Calculated properties

| crystal | symmetry | case | theory | remark | result |
|---|---|---|---|---|---|
| alpha-Si3N4 | P31c | N vacancy, site 2a at 0 0 0.29 | r2SCAN with HSE06 band edges | - | transition level above valence band (-2/-3) 5.43 eV; transition level below conduction band (-2/-3) 0.71 eV |
| MnPt12Zn3 | No. 123 | - | r2SCAN | - | mean Bader charge (Mn) 1.13 e; mean Bader charge (Pt) -0.30 e; mean Bader charge (Zn) 0.81 e |
| CmSi2 | I41/amd | - | r2SCAN | without LO-TO splitting | top optical phonon 438 cm-1 |
| BaCaFeN2 | No. 12 | - | HSE06 | - | theoretical band gap 1.70 eV |
| U2Rh2Sn | No. 127 | - | r2SCAN | - | sizes of spin moments (with spin-orbit coupling, U) 1.71 μB |
| TaPd2 | No. 71 | -0.75% biaxial strain in the (100) plane | r2SCAN | without LO-TO splitting | top optical phonon 211 cm-1 |
| rhenium nitride tetrachloride | No. 79 | - | r2SCAN+rVV10 | - | shear modulus 11.7 GPa; Young's modulus 28.5 GPa; Poisson ratio 0.22; density 4.20 g/cm³; hydrostatic bulk modulus 15.5 GPa; universal anisotropy index 1.5 |
| K2OsO2BrCl3 | No. 42 | - | HSE06 | - | energy of formation -1.29 eV/atom |
| CePt2B | No. 180 | - | r2SCAN | - | reflectance (450 nm) 44 %; reflectance (550 nm) 46 %; reflectance (633 nm) 49 %; reflectance (650 nm) 50 % |
| tetragonal yttrium disilicide | - | +3% biaxial strain in the (110) plane | r2SCAN | - | lowest optical phonon at the zone centre (negative if imaginary) 91.83 cm⁻¹ |
| Ca6RuGa2 | No. 189 | - | r2SCAN | - | energy of formation -0.19 eV/atom |
| half-Heusler MgCuBi | - | - | r2SCAN | - | electrons per atom (filled shells, Cu 3d) 9.8; band centre from the Fermi level (filled shells, Cu 3d) -3.74 eV; electrons per atom (filled shells, Bi 6s) 1.8; band centre from the Fermi level (filled shells, Bi 6s) -11.63 eV; electrons per atom (filled shells, Bi 6p) 4.4; band centre from the Fermi level (filled shells, Bi 6p) -3.42 eV |